Simulation summary

We ran r²SCAN on LaMnOTe2 (C2/m) and found that its log moment slope with log volume is 0.43 and its hydrostatic bulk modulus is 52.0 GPa. We ran r²SCAN on Y2Mn5Co12 (R-3m) and found that its log moment slope with log volume is 0.53 and its hydrostatic bulk modulus is 136 GPa. We ran r²SCAN on Ta4Fe2N (Fd-3m) and found that its log moment slope with log volume is 1.35 and its hydrostatic bulk modulus is 241 GPa. When SmCoC2 (Cc) is calculated with r²SCAN (remark: 4f moments left out), the log moment slope with log volume is 4.88 and the hydrostatic bulk modulus is 175 GPa. When ZrNb2Co9 (R-3m) is calculated with r²SCAN, the log moment slope with log volume is 1.15 and the hydrostatic bulk modulus is 177 GPa. We ran r²SCAN on V2CoIr9 (P4/mmm) and found that its log moment slope with log volume is 1.26 and its hydrostatic bulk modulus is 332 GPa. When CoIrPt6 (I4/mmm) is calculated with r²SCAN, the log moment slope with log volume is 0.65 and the hydrostatic bulk modulus is 270 GPa. We ran r²SCAN on Sc2P (Pnma) and found that its log moment slope with log volume is -1.07 and its hydrostatic bulk modulus is 98.9 GPa.